Simulation summary

At the SCAN level, Ba4ScCrW2O12 (R-3m) shows a magnetic moment per atom of 0.05 μ_B/atom.

At the r²SCAN and r²SCAN+rVV10 level, ZnInGaTeSe3 (P1) shows a static relative permittivity of 10.4.

At the r²SCAN level, Mg2CrV3S8 (R-3m) shows an effective density of states at the valence band edge at room temperature of 3e+20 cm⁻³, a separation of the two highest valence bands in the VBM spin channel of 0.10 eV and an energy distance to the opposite-spin VBM of 0.78 eV.

According to r²SCAN, Y2Rh2Zn (Immm) has an average interband ε₂ between 800 and 2500 nm of 29.

According to r²SCAN+U, BaVSi2O7 (I4/m) has a magnetic moment per atom of 0.00 μ_B/atom.

At the r²SCAN level, Ni3Al7 (110) (Im-3m) (top layer Al, then Ni and, on the other side, top layer Ni, then Al) shows an average surface formation energy of 1.63 J/m^2 and a mean direction-averaged surface stress (tensile positive) of 0.7 N/m.

According to HSE06, Tl3AgTe2 (P21/c) has a calculated smallest direct band-gap energy Eg,dir of 1.16 eV and a calculated band gap with SOC of 0.72 eV.

At the WC level, In substituting for Mo in MoIr3 (P63/mmc) (25% In) shows a DOS within ~0.4 eV of EF of 0.569 states/eV per atom.